First-principles data

| compound | space group | method | result |
|---|---|---|---|
| Ti5WRu6 | #71 | r²SCAN | distance to the convex hull 53 meV atom⁻¹; cohesive energy per atom 6.42 eV/atom; density of states at the Fermi level 0.42 per eV per atom; unrenormalized Sommerfeld coefficient γ0 11.8 mJ/(mol K²); D_calc 9.85 g/cm³; formation energy per atom including spin-orbit coupling -0.650 eV/atom |
| BaNiSi | #64 | r²SCAN | distance to the convex hull 7 meV atom⁻¹; cohesive energy per atom 4.32 eV/atom; density of states at the Fermi level 0.78 per eV per atom; unrenormalized Sommerfeld coefficient γ0 5.52 mJ/(mol K²); D_calc 5.10 g/cm³ |
| CaPd2P | Cmcm | r²SCAN | distance to the convex hull 106 meV atom⁻¹; cohesive energy per atom 4.27 eV/atom; density of states at the Fermi level 0.38 per eV per atom; unrenormalized Sommerfeld coefficient γ0 3.56 mJ/(mol K²); D_calc 6.69 g/cm³ |
| Ba3RuN3 | #63 | r²SCAN | distance to the convex hull 45 meV atom⁻¹; cohesive energy per atom 4.46 eV/atom; density of states at the Fermi level 0.18 per eV per atom; unrenormalized Sommerfeld coefficient γ0 3.01 mJ/(mol K²); D_calc 6.18 g/cm³ |
| Sc2Zr3 | R-3m | r²SCAN | distance to the convex hull 90 meV atom⁻¹; cohesive energy per atom 4.95 eV/atom; density of states at the Fermi level 1.39 per eV per atom; unrenormalized Sommerfeld coefficient γ0 16.40 mJ/(mol K²); D_calc 5.08 g/cm³ |
| double perovskite Ba2CaTeO6 | - | r2SCAN, harmonic | r2SCAN ratio of the top to the bottom of the first phonon gap (1 if gapless) 1.32; zero-point energy (r2SCAN) 57.7 meV atom⁻¹; phonon entropy at 298 K calculated with r2SCAN 242 J/(mol K) |
| MgZrIr | Pnma | r²SCAN | distance to the convex hull 0.0 meV atom⁻¹; cohesive energy per atom 5.53 eV/atom; density of states at the Fermi level 0.57 per eV per atom; unrenormalized Sommerfeld coefficient γ0 3.99 mJ/(mol K²); D_calc 9.39 g/cm³; formation energy per atom including spin-orbit coupling -0.677 eV/atom |
| L12 Pt3Cd | - | r²SCAN | distance to the convex hull 0.0 meV atom⁻¹; cohesive energy per atom 4.77 eV/atom; density of states at the Fermi level 0.99 per eV per atom; unrenormalized Sommerfeld coefficient γ0 9.32 mJ/(mol K²); D_calc 18.05 g/cm³; formation energy per atom including spin-orbit coupling -0.210 eV/atom |
| TiNb3Sn2B2 | #156 | r²SCAN | distance to the convex hull 49 meV atom⁻¹; cohesive energy per atom 5.87 eV/atom; density of states at the Fermi level 0.48 per eV per atom; unrenormalized Sommerfeld coefficient γ0 8.96 mJ/(mol K²); D_calc 7.48 g/cm³; formation energy per atom including spin-orbit coupling -0.511 eV/atom |
| Ba3Pt7B2 | R-3m | a learned potential, harmonic, on a structure that the potential relaxed and DFT didn't | MLIP ratio of the top to the bottom of the first phonon gap (1 if gapless) 2.22; zero-point energy from a machine-learned potential 31.2 meV atom⁻¹; vibrational entropy at 298 K by a learned potential 446 J/(mol K) |
| MoON | #109 | a learned potential, harmonic, at constant volume, without any electrons' part, on a structure that the potential relaxed and DFT didn't | constant-volume heat capacity CV at 298 K (MLIP, harmonic approximation) 54.6 J/(mol K) |
| ThPuH5 | P4/mmm | r²SCAN | distance to the convex hull 16 meV atom⁻¹; cohesive energy per atom 3.56 eV/atom; density of states at the Fermi level 0.38 per eV per atom; unrenormalized Sommerfeld coefficient γ0 6.37 mJ/(mol K²); D_calc 10.02 g/cm³; formation energy per atom including spin-orbit coupling -0.562 eV/atom |
| Cr5NiIr6 | #71 | r²SCAN | distance to the convex hull 14 meV atom⁻¹; cohesive energy per atom 5.62 eV/atom; density of states at the Fermi level 0.80 per eV per atom; unrenormalized Sommerfeld coefficient γ0 22.7 mJ/(mol K²); D_calc 15.22 g/cm³; formation energy per atom including spin-orbit coupling -0.218 eV/atom |
| Y8Si11 | #44 | r2SCAN, harmonic, at constant volume | r2SCAN harmonic phonon heat capacity at 298 K 428 J/(mol K) |
| Sr2ScPt7P3 | #119 | r²SCAN | distance to the convex hull 0.0 meV atom⁻¹; cohesive energy per atom 5.54 eV/atom; density of states at the Fermi level 0.30 per eV per atom; unrenormalized Sommerfeld coefficient γ0 9.2 mJ/(mol K²); D_calc 12.11 g/cm³; formation energy per atom including spin-orbit coupling -1.080 eV/atom |
| ammonia (NH3) | #198 | r2SCAN+rVV10 | molar heat capacity at constant volume at 50 K 8.0 J/(mol K); molar heat capacity at constant volume at 100 K 20.0 J/(mol K); molar heat capacity at constant volume at 200 K 34.8 J/(mol K); molar heat capacity at constant volume at 298 K 42.4 J/(mol K); molar heat capacity at constant volume at 600 K 57.6 J/(mol K); molar heat capacity at constant volume at 1000 K 70.4 J/(mol K) |